Q: What does PBEsol give for Pd7Al [I4/mmm] (on the lattice of Ag7Al)?
A: The density of states within about 0.2 eV of the Fermi level is 1.322 states/eV per atom.

Q: What does HSE06 give for the (110) face of L21 NbNi$_2$Sn (10.8-Å-thick slab)?
A: The density of states within about 0.2 eV of the Fermi level is 0.365 states/eV per atom.